DFT results

DFT (r2SCAN) gives Ca2ZnSi3 (space group Imm2) a unit cell volume (Z = 2) of 249.0 Å³.